DFT results

According to PET-MAD, Ti2AlB2 (P-6m2, no. 187) (temperature: 1200) has an average coefficient of linear thermal expansion between 300 K and 1200 K from MD simulations using a universal machine-learning potential of 10.9 10⁻⁶/K and a difference between the highest and lowest axial thermal expansion coefficients over 300–1200 K from molecular dynamics with a universal machine-learning potential of 2.4 10⁻⁶/K.

According to PET-OMat, Rb3GdF6 (I4/m, no. 87) (temperature: 1200) has an average coefficient of linear thermal expansion between 300 K and 1200 K from MD simulations using a universal machine-learning potential of 52.2 10⁻⁶/K.